With r2SCAN, we obtain for a (111)-oriented surface of Na2RuO3 (C2/c) (O termination above O) an offset of occupied surface levels above the VB edge of 0.24 eV, an energy of the lowest unoccupied surface state below the CBM of 0.26 eV and a mean of the two principal surface stresses (tension positive) of 0.2 N/m.
With MACE-MPA-0 (machine-learned potential), we obtain for LaCeCu2Ge2 (P-6m2) (remark: without LO-TO splitting) a highest-frequency Γ mode without LO–TO splitting of 198 cm⁻¹.